Be2ZnCu3 intermetallic (P-3m1, No. 164) was studied in PET-OMAD-S (machine-learned potential), where its mean linear thermal expansivity at 300 K equals 15.80 10⁻⁶/K, its heat-capacity-weighted average of the mode Grüneisen parameters at 300 K equals 1.836, its heat capacity at constant pressure (300 K) equals 135.60 J/(mol K) and its S(298.15 K) equals 168.66 J/(mol K).